{"compound": "trigonal BTe", "space_group": "P-3m1, no. 164", "method": "r2SCAN+D3(BJ)", "conventional cell volume [Å³]": 84.25, "number of atoms in the cell": 4}